First-principles data

At the PBEsol level, intermetallic Ru3PtNiAl5 [P4mm] shows a unit cell volume (10 atoms) of 131.0 Å³.

According to r²SCAN, Ta3C (tantalum carbide) [P6_322] has a cell volume of 121.2 Å³ and a number of atoms in the cell of 8.

At the SevenNet-0 (machine-learned potential) level, LiMg2Cd3O8 (lithium magnesium cadmium oxide) [R3m] shows a cell volume (hexagonal axes) of 552.6 Å³ and a number of formula units Z of 3.

According to r2SCAN0, In5P2As3 [Cm] has a unit-cell volume of 536.5 Å³, a number of formula units Z of 2 and a volume per atom of 26.83 Å³.